Compound, Symmetry, Case, Theory, Result
orthorhombic Sc₃Hf₂In₃, Immm, -, DFT-r2SCAN, average volume per atom 22 Å3/atom
hexagonal Ti₅Ga₃, P6₃/mcm, "(0001) slab, 2 Ti termination above Ti₃Ga₃", DFT-r2SCAN, E_vac − EF 3.0 eV
hexagonal Ta₂Mn₃Ge, P6₃/mmc, -, DFT-r2SCAN, compression modulus 180 GPa
AgGaSn2, P4/mmm, -, DFT-r2SCAN, shear modulus μ 8.9 GPa; elastic modulus 25.5 GPa; lateral contraction ratio ν 0.43; crystal density 7.72 g/cm³; bulk modulus of elasticity 57.7 GPa; universal anisotropy factor AU 0.60
monoclinic C₁₆H₈F₄N₂, C2/c, -, r2SCAN+rVV10, E_hull 355 meV/atom; cohesive energy per atom 5.39 eV atom⁻¹; crystal density 1.77 g/cm³
orthorhombic BiTiS₃, Pnma, -, r2SCAN+rVV10, average volume per atom 21 Å3/atom
cubic ZnIr₂S₄, Fd3̄m, "(110) slab, ZnIrS₂ termination above S", DFT-r2SCAN, E_vac − EF 5.2 eV
Ir2ZnSi, P4/mmm, -, DFT-r2SCAN, shear modulus μ 97.2 GPa; elastic modulus 257 GPa; lateral contraction ratio ν 0.32; crystal density 14.9 g/cm³; bulk modulus of elasticity 233 GPa; universal anisotropy factor AU 0.54